Computed values

crystal  space group  functional  unit cell volume [Å³]  number of formula units Z
rock-salt GaAs  Fm-3m  PET-OMat-S (machine-learned potential)  156.4  4